DFT results

* LaGaF6 [Fm-3m, No. 225]: BEEF-vdW volume of the unit cell (Z = 4) 626.1 Å³
* In3AlP4 [P-43m, No. 215]: r²SCAN+rVV10 unit cell volume 192.5 Å³, number of formula units Z 1, volume per atom 24.06 Å³
* Bi3AsTe6 [R3m, No. 160]: GFN1-xTB (tight binding) unit cell volume (hexagonal axes) 864.0 Å³, number of formula units Z 3
* Rb2O4ICl [C2/m, No. 12]: r²SCAN volume of the conventional unit cell 674.2 Å³, number of atoms in the cell 32
* Cr6C3N [C2/m, No. 12]: r²SCAN cell volume V 187.4 Å³, number of atoms in the cell 20
* Pb2Zn2STe3 [Pm, No. 6]: r²SCAN volume of the unit cell 242.3 Å³, number of formula units Z 1
* RhRu3 [P63/mmc, No. 194]: HSE06 unit-cell volume (Z = 2) 105.9 Å³
* MgPtPdAl [F-43m, No. 216]: r²SCAN unit cell volume 236.6 Å³, number of atoms in the cell 16
* Rb3Ca2PaO6 [C2/m, No. 12]: r²SCAN conventional cell volume 418.8 Å³, number of formula units Z 2
* Zn3Ge3N4 [P1, No. 1]: r²SCAN cell volume V (Z = 8) 1026 Å³, volume per atom 12.83 Å³
* CsCl-type CsI: PET-OMAD-S (machine-learned potential) unit cell volume 91.25 Å³, number of atoms in the cell 2, volume per atom 45.62 Å³
* pyrite-type PtP2 [Pa-3]: r²SCAN unit cell volume 187.7 Å³, number of atoms in the cell 12, volume per atom 15.64 Å³
* tetragonal ZrO2: SevenNet-0 (machine-learned potential) unit cell volume (Z = 2) 70.50 Å³, volume per atom 11.75 Å³
* Sr14Sn3P12 [R3]: r²SCAN+rVV10 cell volume V (hexagonal axes) 2390 Å³, number of atoms in the cell 87
* Fe2NiPt [P4/mmm, No. 123]: r²SCAN volume of the unit cell (Z = 1) 50.76 Å³, volume per atom 12.69 Å³
* V2Fe [I4/mmm, No. 139]: r²SCAN (remark: doubtful) unit-cell volume (Z = 2) 75.47 Å³
* Ba2Ru3O10 [C2/m]: r²SCAN cell volume (60 atoms) 778.8 Å³, volume per atom 12.98 Å³
* ZrBeSi [P63/mmc, No. 194]: GGA-PBE unit cell volume 87.42 Å³, number of formula units Z 2, volume per atom 14.57 Å³
* Pb2TiMnO6 [Fm-3m, No. 225]: GGA-PBEsol (remark: not the ground state) volume of the unit cell 460.6 Å³, number of formula units Z 4
* LaZrSbO6 [P312]: r²SCAN cell volume 130.8 Å³, number of atoms in the cell 9
* Ir [Im-3m]: r²SCAN+rVV10 cell volume 29.66 Å³, number of atoms in the cell 2
* Cu2AuSb [F-43m]: LDA volume of the unit cell 256.5 Å³, number of atoms in the cell 16
* Al2SiS [I-42d, No. 122]: GGA-PBEsol cell volume 345.0 Å³, number of atoms in the cell 16, volume per atom 21.56 Å³
* In9SnBi2 [P4/mmm]: PET-MAD-S 1.6 (machine-learned potential) unit cell volume 327.4 Å³, number of formula units Z 1
* bcc Mo: r²SCAN unit cell volume (2 atoms) 31.25 Å³
* AgFeOSe [P4/nmm]: r²SCAN volume of the unit cell (8 atoms) 136.2 Å³
* W2Be [I4/mcm, No. 140]: GGA-PBEsol unit cell volume 154.3 Å³, number of atoms in the cell 12
* Hg4CdSe5 [I-4m2, No. 119]: r²SCAN+rVV10 unit cell volume 577.6 Å³, number of atoms in the cell 20
* Ta2Se3 [P21/m, No. 11]: r²SCAN unit-cell volume (10 atoms) 203.5 Å³
* CdSn2HgSe4 [P2/m, No. 10]: GGA-PBEsol unit cell volume 195.2 Å³, number of atoms in the cell 8
* SrCuGe3 [I4mm]: MACE-MPA-0 (machine-learned potential) volume of the conventional unit cell 207.6 Å³, number of formula units Z 2
* C2H16B9N [P21, No. 4]: r²SCAN+rVV10 unit cell volume 477.7 Å³, number of atoms in the cell 56